Compound	Symmetry	Method	Result
Ca2TiGeN4	I-4	DFT-r2SCAN	unit cell volume (Z = 2) 221.9 Å³; volume per atom 13.87 Å³
Co7Mn	Fm-3m	SevenNet-l3i5 (machine-learned potential)	cell volume V (32 atoms) 332.2 Å³
Pt2PdIr2Li5	P-6m2	r²SCAN+rVV10	unit-cell volume (Z = 1) 132.8 Å³; volume per atom 13.28 Å³
Y2GeSiO7	Cm	SevenNet-l3i5+D3(BJ) (machine-learned potential)	unit-cell volume 302.2 Å³; number of atoms in the cell 22
TaIrSr2O6	P21/c	DFT-r2SCAN	unit-cell volume 252.4 Å³; number of atoms in the cell 20
SnInCu	P4/nmm	r²SCAN+rVV10	cell volume 127.0 Å³; number of atoms in the cell 6
NiCdCl4	I-4	DFT-PBEsol	cell volume V 318.0 Å³; number of formula units Z 2
Ru	Fm-3m	PBE+rVV10L	cell volume (4 atoms) 54.82 Å³; volume per atom 13.70 Å³